First-principles data

Formula  System  Functional  Remark  E_form for charge state -1 [eV]  E_form for charge state -2 [eV]  E_form for charge state -3 [eV]
amorphous silicon-nitrogen (42.9 at.% Si and 57.1 at.% N)  Li-for-Si substitution, mean over sites, Fermi level at the valence band's top, against bcc Li and Si  r2SCAN  the same calculation in HSE06 failed its lab check in oxides; a learned potential made the glass  5.14  6.62  8.44